Computed values

crystal	space group	functional	resistivity at 300 K (a) [μΩ cm]	resistivity at 300 K (c) [μΩ cm]
La2RhIn8	P4/mmm	DFT-r2SCAN	17	41
Co2Ni	Cmcm	DFT-PBEsol	2.2	3.2